Computed values

HfMoN2 [Pnma] / DFT-r2SCAN / reflectance (450 nm) 46 % / reflectance (550 nm) 44 % / reflectance (633 nm) 40 % / reflectance (650 nm) 40 %
tetragonal Hf4NiRh [I422] / DFT-r2SCAN / reflectance (450 nm) 54 % / reflectance (550 nm) 57 % / reflectance (633 nm) 59 % / reflectance (650 nm) 60 %
SrMgPt [P4/nmm] / DFT-r2SCAN / reflectance (450 nm) 36 % / reflectance (550 nm) 62 % / reflectance (633 nm) 69 % / reflectance (650 nm) 69 %
monoclinic Hf2CuSi [P2_1/m] / DFT-r2SCAN / reflectance (450 nm) 35 % / reflectance (550 nm) 46 % / reflectance (633 nm) 49 % / reflectance (650 nm) 50 %
tetragonal Ca2TaPt3Si4 [P-4m2] / DFT-r2SCAN / reflectance (450 nm) 48 % / reflectance (550 nm) 56 % / reflectance (633 nm) 54 % / reflectance (650 nm) 56 %
tetragonal Ti2MoRu [P4/mmm] / DFT-r2SCAN / reflectance (450 nm) 56 % / reflectance (550 nm) 58 % / reflectance (633 nm) 57 % / reflectance (650 nm) 56 %
HfPd8In2 [C2/m] / DFT-r2SCAN / reflectance (450 nm) 54 % / reflectance (550 nm) 54 % / reflectance (633 nm) 57 % / reflectance (650 nm) 57 %
orthorhombic MgZnGa2 [Pnma] / DFT-r2SCAN / reflectance (450 nm) 79 % / reflectance (550 nm) 76 % / reflectance (633 nm) 73 % / reflectance (650 nm) 72 %
tetragonal YTi2CoIr [I4mm] / DFT-r2SCAN / reflectance (450 nm) 50 % / reflectance (550 nm) 48 % / reflectance (633 nm) 50 % / reflectance (650 nm) 50 %
rhombohedral Zr6Ti12O [R-3m] / DFT-r2SCAN / reflectance (450 nm) 57 % / reflectance (550 nm) 60 % / reflectance (633 nm) 61 % / reflectance (650 nm) 60 %
La2Rh2GeSi [P4mm] / DFT-r2SCAN / reflectance (450 nm) 50 % / reflectance (550 nm) 46 % / reflectance (633 nm) 45 % / reflectance (650 nm) 45 %
tetragonal LaTcNiSi2 [I-4m2] / DFT-r2SCAN / reflectance (450 nm) 41 % / reflectance (550 nm) 42 % / reflectance (633 nm) 54 % / reflectance (650 nm) 55 %
monoclinic Cu3Au2Ga2 [C2/m] / DFT-r2SCAN / reflectance (450 nm) 60 % / reflectance (550 nm) 67 % / reflectance (633 nm) 71 % / reflectance (650 nm) 72 %
tetragonal SrMg4Pt2 [P4_2/mnm] / DFT-r2SCAN / reflectance (450 nm) 57 % / reflectance (550 nm) 67 % / reflectance (633 nm) 68 % / reflectance (650 nm) 69 %
tetragonal YMgGe [I4/mmm] / DFT-r2SCAN / reflectance (450 nm) 44 % / reflectance (550 nm) 43 % / reflectance (633 nm) 41 % / reflectance (650 nm) 41 %
monoclinic Au8Ga2Ge [C2/m] / DFT-r2SCAN / reflectance (450 nm) 68 % / reflectance (550 nm) 74 % / reflectance (633 nm) 75 % / reflectance (650 nm) 76 %
hexagonal Sc2RuGa3 [P6_3/mmc] / DFT-r2SCAN / reflectance (450 nm) 49 % / reflectance (550 nm) 53 % / reflectance (633 nm) 53 % / reflectance (650 nm) 53 %
rhombohedral Ni2AuSn4 [R-3m] / DFT-r2SCAN / reflectance (450 nm) 64 % / reflectance (550 nm) 61 % / reflectance (633 nm) 61 % / reflectance (650 nm) 62 %
tetragonal La2Au4InGe3 [P-4m2] / DFT-r2SCAN / reflectance (450 nm) 50 % / reflectance (550 nm) 53 % / reflectance (633 nm) 56 % / reflectance (650 nm) 56 %
tetragonal ScHfIn2 [P4/mmm] / DFT-r2SCAN / reflectance (450 nm) 47 % / reflectance (550 nm) 46 % / reflectance (633 nm) 47 % / reflectance (650 nm) 47 %
monoclinic La2IrAgGa [P2_1/m] / DFT-r2SCAN / reflectance (450 nm) 46 % / reflectance (550 nm) 53 % / reflectance (633 nm) 53 % / reflectance (650 nm) 54 %
orthorhombic La4Ni3Pd [Pmm2] / DFT-r2SCAN / reflectance (450 nm) 52 % / reflectance (550 nm) 55 % / reflectance (633 nm) 57 % / reflectance (650 nm) 57 %
tetragonal SrPdPtGe2 [P4/nmm] / DFT-r2SCAN / reflectance (450 nm) 47 % / reflectance (550 nm) 64 % / reflectance (633 nm) 71 % / reflectance (650 nm) 71 %
Ca2LaBiN [P4/mmm] / r²SCAN+rVV10 / reflectance (450 nm) 32 % / reflectance (550 nm) 24 % / reflectance (633 nm) 19 % / reflectance (650 nm) 18 %